* Mo2SeTe3 in No. 6, +3% uniaxial strain parallel to [100]: r²SCAN+D3(BJ) lowest zone-center optical phonon frequency (negative if imaginary) 96.67 1/cm
* Pt5In in No. 189: PET-OMat-S (machine-learned potential) lowest zone-center optical phonon frequency (negative if imaginary) 44.31 1/cm
* Mo3S2SeTe3 in No. 8, at 2 GPa: rVV10 lowest zone-center optical phonon frequency (negative if imaginary) 77.93 1/cm
* PdAu2Zn2 in No. 166, (0001) plane strained biaxially by -1.5%, remaining dimensions unchanged: DFT-PBEsol lowest zone-center optical phonon frequency (negative if imaginary) 104.4 1/cm
* InAl3As4 in Pmm2, on the lattice of InAl3P4: r²SCAN+D3(BJ)-ATM lowest zone-center optical phonon frequency (negative if imaginary) 51.54 1/cm, mean electronic dielectric constant ε∞ 8.495, orientationally averaged refractive index in the long-wavelength limit 2.914
* Ag2HgSnS3Se in Cm, -1% uniaxial strain along [010]: PET-MAD-S 1.6 (machine-learned potential) lowest zone-center optical phonon frequency (negative if imaginary) 21.44 1/cm
* YSc2InN in No. 123, +0.75% uniaxial strain parallel to [110]: DFT-PBEsol lowest zone-center optical phonon frequency (negative if imaginary) 112.8 1/cm
* TiNi5Sb in No. 123: hybrid DFT (HSE06) lowest zone-center optical phonon frequency (negative if imaginary) 123.8 1/cm
* Be2SnGeAs4 in I-4, +2% biaxial strain in the (001) plane: hybrid DFT (HSE06) lowest zone-center optical phonon frequency (negative if imaginary) 94.71 1/cm
* Al5N3O3 in Pmm2: SevenNet-0 (machine-learned potential) lowest zone-center optical phonon frequency (negative if imaginary) 106.1 1/cm
* VNb2Mn3 in No. 123, with the lattice vectors of TaNb2Mn3: DFT (r2SCAN) lowest zone-center optical phonon frequency (negative if imaginary) 100.1 1/cm
* YInAl2N4 in No. 82, (001) plane strained biaxially by +4.5%, remaining dimensions unchanged: DFT (r2SCAN) lowest zone-center optical phonon frequency (negative if imaginary) 165.5 1/cm
* CaLaAg4 in No. 44: DFT (r2SCAN) lowest zone-center optical phonon frequency (negative if imaginary) 60.21 1/cm
* Mg6TiO8 in No. 225, +2% axial strain along [001] at fixed cross-section: DFT-PBEsol lowest zone-center optical phonon frequency (negative if imaginary) 175.3 1/cm
* TaAgZnIn in No. 99: hybrid DFT (HSE06) lowest zone-center optical phonon frequency (negative if imaginary) 76.24 1/cm
* Zr3Mo in Immm: EAM (force field) lowest zone-center optical phonon frequency (negative if imaginary) -68.88 1/cm